First-principles data

NaSrB12 (Fm-3m, No. 225) was studied in DFT (r2SCAN), where its unscreened Drude ħω_p equals 3.87 eV, its lowest plasmon excitation energy equals 1.67 eV, its above-plasmon transparency window width equals 1.22 eV, its solar absorptance of an opaque sample equals 59 %, its daylight transmission at 10 nm thickness equals 94 % and its average interband ε₂ between 800 and 2500 nm equals 5.2.

Within DFT (r2SCAN), RuPdIn2 (P4/mmm, No. 123) is found to have an unscreened Drude ħω_p of 4.97 eV, a smallest eigenvalue of the unscreened plasma frequency tensor of 4.16 eV, a lowest plasmon excitation energy of 13.61 eV, a solar absorptance of an opaque sample of 47 %, a daylight transmission at 10 nm thickness of 35 % and a width of the hyperbolic frequency range of 0.00 eV.

Within DFT (r2SCAN), Sc6PtAs2Se3 (C2/m, No. 12) is found to have an unscreened Drude ħω_p of 2.58 eV, a smallest eigenvalue of the unscreened plasma frequency tensor of 1.90 eV, a lowest plasmon excitation energy of 17.25 eV, a solar absorptance of an opaque sample of 58 %, a daylight transmission at 10 nm thickness of 50 % and a width of the hyperbolic frequency range of 0.00 eV.

Within DFT (r2SCAN), HfTi2Ni (P4/mmm) is found to have an unscreened Drude ħω_p of 3.62 eV, a smallest eigenvalue of the unscreened plasma frequency tensor of 3.18 eV, a lowest plasmon excitation energy of 16.58 eV, a LSPR quality factor −ε′/ε″ (λ = 633 nm) of 0.37, a solar absorptance of an opaque sample of 38 % and a daylight transmission at 10 nm thickness of 26 %.

Cu6ZnGe (P-6m2, No. 187) was studied in DFT (r2SCAN), where its unscreened Drude ħω_p equals 7.03 eV, its smallest eigenvalue of the unscreened plasma frequency tensor equals 6.51 eV, its lowest plasmon excitation energy equals 13.87 eV, its LSPR quality factor −ε′/ε″ (λ = 633 nm) equals 1.5, its solar absorptance of an opaque sample equals 24 % and its daylight transmission at 10 nm thickness equals 34 %.

Within DFT (r2SCAN), Fe2IrGa (F-43m, No. 216) is found to have an unscreened Drude ħω_p of 5.67 eV, a lowest plasmon excitation energy of 9.66 eV, a LSPR quality factor −ε′/ε″ (λ = 633 nm) of 0.23, a solar absorptance of an opaque sample of 41 %, a daylight transmission at 10 nm thickness of 22 % and an average interband ε₂ between 800 and 2500 nm of 18.

La2Ni3InSi4 (P-4m2) was studied in DFT (r2SCAN), where its unscreened Drude ħω_p equals 4.05 eV, its smallest eigenvalue of the unscreened plasma frequency tensor equals 2.20 eV, its lowest plasmon excitation energy equals 15.15 eV, its solar absorptance of an opaque sample equals 48 %, its daylight transmission at 10 nm thickness equals 27 % and its width of the hyperbolic frequency range equals 0.00 eV.

Co4RhS8 (C2/m, No. 12) was studied in DFT (r2SCAN), where its unscreened Drude ħω_p equals 1.94 eV, its smallest eigenvalue of the unscreened plasma frequency tensor equals 1.43 eV, its lowest plasmon excitation energy equals 22.51 eV, its solar absorptance of an opaque sample equals 54 %, its daylight transmission at 10 nm thickness equals 29 % and its width of the hyperbolic frequency range equals 0.00 eV.

Sc2Cu3 (Fdd2, No. 43) was studied in DFT (r2SCAN), where its unscreened Drude ħω_p equals 2.96 eV, its smallest eigenvalue of the unscreened plasma frequency tensor equals 2.80 eV, its lowest plasmon excitation energy equals 12.83 eV, its LSPR quality factor −ε′/ε″ (λ = 633 nm) equals 0.90, its solar absorptance of an opaque sample equals 35 % and its daylight transmission at 10 nm thickness equals 40 %.

Within DFT (r2SCAN), Sc3Cu2Ga3 (Cmcm, No. 63) is found to have an unscreened Drude ħω_p of 3.27 eV, a smallest eigenvalue of the unscreened plasma frequency tensor of 2.70 eV, a lowest plasmon excitation energy of 14.17 eV, a LSPR quality factor −ε′/ε″ (λ = 633 nm) of 0.24, a solar absorptance of an opaque sample of 43 % and a daylight transmission at 10 nm thickness of 35 %.

Within r2SCAN+rVV10, CaPdBi3 (Amm2, No. 38) is found to have an unscreened Drude ħω_p of 3.93 eV, a smallest eigenvalue of the unscreened plasma frequency tensor of 2.93 eV, a lowest plasmon excitation energy of 12.16 eV, a LSPR quality factor −ε′/ε″ (λ = 633 nm) of 0.49, a solar absorptance of an opaque sample of 34 % and a daylight transmission at 10 nm thickness of 26 %.

TaMnFe2C (P4/mmm) was studied in DFT (r2SCAN), where its unscreened Drude ħω_p equals 2.26 eV, its smallest eigenvalue of the unscreened plasma frequency tensor equals 1.49 eV, its lowest plasmon excitation energy equals 12.34 eV, its solar absorptance of an opaque sample equals 45 %, its daylight transmission at 10 nm thickness equals 16 % and its width of the hyperbolic frequency range equals 0.00 eV.